Calculated properties

Compound & Symmetry & Case & Method & Remark & Result \\
\hline
Ga3ZnAu4Ca2 & P-4m2, no. 115 & - & DFT (r2SCAN) & metallic, and in good metals electrons carry most of the heat & bulk over shear modulus 4.49; longitudinal sound speed 3.40 km/s; transverse sound speed 1.41 km/s; mean sound speed 1.59 km/s; Debye temperature 174 K; minimum lattice thermal conductivity 0.47 W/(m K) \\
Sr2N & Fd-3m, no. 227 & - & optB86b-vdW & - & net magnetic moment 0.00 μB/atom \\
Ir2Ni3 & R-3m, no. 166 & - & DFT (r2SCAN) & - & formation energy 0.04 eV/atom \\
GeSb2Se4 & - & 2D sheet, 2L, parallel orientation, Se eclipsing Se & r²SCAN+rVV10 & - & binding energy of the two layers 0.187 J/m² \\
WTa2TiN4(11-20) surface & P3m1, no. 156 & 7.2-Å-thick slab & DFT (r2SCAN) & - & density of states within about 0.2 eV of the Fermi level 0.549 states/eV per atom \\
ErO(OH) & P21/m & - & DFT (r2SCAN) & - & shear modulus 66.3 GPa; Young's modulus 169 GPa; Poisson ratio 0.28; density 7.85 g/cm³; hydrostatic bulk modulus 126 GPa; universal anisotropy index 0.39 \\
Hg4BeSe5 & I-4 & interstitial H & the study of a defect (r²SCAN+rVV10, against HSE06's band edges) & - & defect's formation energy in mid-gap, under the growth that favours it 0.93 eV \\
Ba2SrB2O6 & C2/m, no. 12 & conduction-band electrons & HSE06 + SOC & - & Seebeck coefficient at 900 K (doping 1e+18 per cm³) -584 μV/K; Seebeck coefficient at 900 K (doping 1e+19 per cm³) -387 μV/K; Seebeck coefficient at 900 K (doping 1e+20 per cm³) -199 μV/K; Seebeck coefficient at 900 K (doping 1e+21 per cm³) -64 μV/K \\
AuBa6N & P-31m, no. 162 & - & r²SCAN+rVV10 & - & net spin moment (with spin-orbit coupling) 1.66 μB per formula unit \\
AgLuTe2 & P-3m1, no. 164 & - & r²SCAN+rVV10 shifted to the HSE06 gap & - & refractive index at long wavelengths 3.22; electronic permittivity 10.4; refractive index at 589 nm 4.25; birefringence at long wavelengths 0.045; birefringence at 589 nm 0.083; onset of direct absorption at 1 per μm 2.00 eV \\
B2NSb & - & 2D sheet, in-plane εxx = εyy = +0.75% & PBE0@PBE & - & ionization energy 5.29 eV \\
V(110) on TiO2(110) (brookite type) & - & - & r²SCAN+rVV10 & this method failed a lab check: a work of adhesion's change between two substrates & work of separation 2.89 J/m²; work of adhesion (at most twice the metal's surface energy) 2.89 J/m²; contact angle 90.7 degrees \\
EuAs2O6 & P-31m & - & DFT (r2SCAN) & - & sunlight absorbed by an opaque piece 90 %; daylight through a 10 nm film 98 %; width of hyperbolic range 0.00 eV; mean interband ε2 from 800 to 2500 nm 2.5 \\
SnLi2K2Te4 & Fmm2, no. 42 & +3.6% biaxial strain in (001), no Poisson relaxation & DFT (r2SCAN) & - & lowest optical phonon at the zone centre (negative if imaginary) 44.39 cm⁻¹; mean electronic relative permittivity 5.423; long-wavelength refractive index (mean over directions) 2.329 \\
SnNa2TeO6 & P-31c, no. 163 & - & DFT (r2SCAN) & - & bulk modulus 72 GPa \\
VTiLiO4(001) surface & Imma, no. 74 & - & r²SCAN+U+rVV10 & - & surface ionization energy 4.27 eV \\